Simulation summary

When Ag2TiWO6 (space group R3) is calculated with GGA-PBEsol, the unit-cell volume (hexagonal axes, 30 atoms) is 342.8 Å³.

When ZrAl₄C₄ (space group P3̄m1) is calculated with HSE06 hybrid DFT, the unit-cell volume (9 atoms) is 105.7 Å³.

When EuIr2Si2 (space group I4/mmm) is calculated with GGA-PBE, the unit-cell volume is 172.6 Å³ and the number of atoms in the cell is 10.

When AuCd-type MoIr is calculated with SevenNet-0 (machine-learned potential), the unit-cell volume is 60.15 Å³, the number of atoms in the cell is 4 and the volume per atom is 15.04 Å³.